{"compound": "tetragonal BaIrBe", "space_group": "P4/nmm", "method": "r²SCAN+rVV10", "density [g/cm³]": 8.62, "energy above competing phases [meV/atom]": 232, "cohesive energy [eV/atom]": 4.74, "states at Fermi level [per eV per atom]": 0.42}
{"compound": "trigonal Ca3O2", "space_group": "P-3m1", "method": "r²SCAN+rVV10", "magnetic moment [μB/atom]": 0.0}